Task: estimate the PBEsol result for Ti3MnAu8 (#71) (remark: doubtful: it relaxed to a cell whose proportions differ from the given one's by over 8%).
Answer: density of electronic states g(E) within roughly 0.4 eV on either side of the Fermi level 0.539 states/eV per atom, spin polarisation near the Fermi level 5.34 %, G_Hill 49.85 GPa, E_VRH 136.2 GPa, largest normal-mode wavenumber at the simulation cell's Brillouin-zone center 247.4 cm-1 and maximum site-projected spin moment 4.072 μB

Task: estimate the PBEsol result for H_i⁰ in TiTa2VSi8 (#5) (36-atom supercell).
Answer: density of electronic states g(E) within roughly 0.4 eV on either side of the Fermi level 0.438 states/eV per atom

Q: What does PBEsol give for VGa3 (I4/mmm)?
A: The density of electronic states g(E) within roughly 0.4 eV on either side of the Fermi level is 0.338 states/eV per atom.

Q: What does PBEsol give for Ru2Cu3Al10 (#2)?
A: The density of electronic states g(E) within roughly 0.4 eV on either side of the Fermi level is 0.399 states/eV per atom.

Q: What does HSE06 give for v_Se⁰ in CuAsSe (#62) (24-atom supercell)?
A: The density of electronic states g(E) within roughly 0.4 eV on either side of the Fermi level is 0.058 states/eV per atom.

Q: What does PBEsol give for SrAg4Zn (#187) (remark: doubtful)?
A: The density of electronic states g(E) within roughly 0.4 eV on either side of the Fermi level is 0.380 states/eV per atom.

Task: estimate the HSE06 result for W_Ti (next to 1 Pd and 13 Ti) in Ti4Pd (#139) (1 of 20 replaced).
Answer: density of electronic states g(E) within roughly 0.4 eV on either side of the Fermi level 0.649 states/eV per atom

Q: What does r2SCAN+SOC give for NbWRuCo5 (#25)?
A: The density of electronic states g(E) within roughly 0.4 eV on either side of the Fermi level is 0.802 states/eV per atom.